First-principles data

formula; space group; method; remark; bulk over shear modulus; longitudinal sound speed [km/s]; transverse sound speed [km/s]; mean sound speed [km/s]; Debye temperature [K]; minimum lattice thermal conductivity [W/(m K)]
NiO2; R-3m; r²SCAN+U+rVV10; -; 1.64; 5.50; 3.19; 3.54; 494; 1.5
orthorhombic Y3NiZn3; Imm2; DFT-r2SCAN; metallic, and in good metals electrons carry most of the heat; 3.15; 4.13; 1.95; 2.19; 235; 0.58
orthorhombic Ni3CrSe2S2; Cmm2; DFT-r2SCAN; metallic, and in good metals electrons carry most of the heat; 2.32; 3.92; 2.05; 2.30; 259; 0.64
BaCaPd2In4; Amm2; DFT-r2SCAN; metallic, and in good metals electrons carry most of the heat; 2.06; 3.49; 1.89; 2.11; 216; 0.48
tetragonal Y2Ru; I4/mmm; r²SCAN+rVV10; metallic, and in good metals electrons carry most of the heat; 2.07; 4.14; 2.24; 2.50; 255; 0.56
tetragonal La4Al3O10; I4/mmm; DFT-r2SCAN; metallic, and in good metals electrons carry most of the heat; 1.72; 7.20; 4.12; 4.57; 601; 1.7
orthorhombic HfZrP; Pnma; DFT-r2SCAN; metallic, and in good metals electrons carry most of the heat; 1.79; 5.13; 2.90; 3.23; 364; 0.87
CsKYb2P2; P4mm; r²SCAN+rVV10; -; 2.64; 2.77; 1.39; 1.56; 147; 0.31
orthorhombic Ca2MgZn; Cmcm; DFT-r2SCAN; metallic, and in good metals electrons carry most of the heat; 2.29; 4.41; 2.31; 2.59; 254; 0.55
triclinic C15H23NO5; P1; r²SCAN+rVV10; -; 1.87; 4.14; 2.31; 2.58; 380; 1.2
tetragonal CuIn3P2S2; P-4m2; DFT-r2SCAN; -; 2.35; 4.82; 2.51; 2.81; 292; 0.67
D024 TiPt3; P6_3/mmc; DFT-r2SCAN; metallic, and in good metals electrons carry most of the heat; 2.28; 4.85; 2.55; 2.85; 344; 0.91
Ni2GaO2(BO3); Pbam; r²SCAN+U; -; 2.28; 7.53; 3.96; 4.43; 628; 1.9
La2GaSi; Amm2; DFT-r2SCAN; metallic, and in good metals electrons carry most of the heat; 1.50; 4.42; 2.63; 2.91; 289; 0.60
triclinic C18H20MnN4O8; P-1; r²SCAN+rVV10; -; 2.85; 4.31; 2.11; 2.37; 338; 1.1
Y6SbP2Te3; C2/m; r²SCAN+rVV10; metallic, and in good metals electrons carry most of the heat; 1.57; 4.88; 2.87; 3.18; 316; 0.66
monoclinic CsH5I2O6F4; P2_1/c; DFT-r2SCAN; -; 1.81; 2.97; 1.67; 1.86; 231; 0.61
monoclinic BaAg2CuF6; P2_1/c; DFT-r2SCAN; -; 4.96; 3.60; 1.43; 1.62; 194; 0.58
La2MgCrO6; P-1; r²SCAN+U; -; 2.22; 6.46; 3.42; 3.83; 501; 1.4
Hf3ZrSe8; R-3m; r²SCAN+rVV10; -; 1.86; 2.93; 1.64; 1.82; 183; 0.39
MgNi2Sn; P63/mmc; DFT-r2SCAN; metallic, and in good metals electrons carry most of the heat; 2.01; 5.30; 2.90; 3.23; 392; 1.0
orthorhombic CoAl2TeO8; Cmmm; r²SCAN+U; -; 1.64; 8.72; 5.06; 5.61; 791; 2.3
monoclinic Sc3Zn2In4; C2/m; DFT-r2SCAN; metallic, and in good metals electrons carry most of the heat; 1.60; 4.66; 2.72; 3.02; 327; 0.74
kotoite-type Ni3(BO3)2; -; r²SCAN+U; -; 2.03; 7.57; 4.13; 4.60; 656; 2.0